Simulation summary

When Ga2AlZn3Au6Sr3 (F222) is calculated with PET-OMat-S (machine-learned potential), the volume of the unit cell is 1332 Å³ and the number of formula units Z is 4.